Simulation summary

| compound | space group | method | volume of the conventional unit cell (Z = 2) [Å³] |
|---|---|---|---|
| Cd3SSeTe | Imm2 | PET-OMat-S (machine-learned potential) | 367.2 |